First-principles data

[HSE06+BSE] CH4 in I-43m, #217, at 1 GPa: binding energy E_bind of the lowest momentum-direct exciton = 1.741 eV, excitation energy of the lowest-lying bright excitonic state = 7.959 eV, 589 nm refractive index with excitonic contributions included = 1.580
[r2SCAN] CaGaAl in Pnma, #62: principal component of the electric field gradient at the calcium site = 0.87 ×10²¹ V/m², EFG asymmetry parameter η at the Ca site = 0.18, magnitude of e²qQ/h at the Ca site = 0.854 MHz, highest Ca NQR frequency = 0.182 MHz, principal component of the electric field gradient at the gallium site = 1.66 ×10²¹ V/m², EFG asymmetry parameter η at the Ga site = 0.20
[r2SCAN] Ca2Mg15In2 in R-3m: R at λ = 450 nm = 83 %, R at λ = 550 nm = 83 %, R at λ = 633 nm = 82 %, R at λ = 650 nm = 82 %
[HSE06+SOC] Na5GaGe2 in P21/m: σ/τ (no doping, third principal direction, T = 300 K) = 0.00098 ×10¹⁸ per Ω m s, σ/τ (no doping, third principal direction, T = 600 K) = 0.11 ×10¹⁸ per Ω m s, σ/τ (no doping, third principal direction, T = 900 K) = 0.68 ×10¹⁸ per Ω m s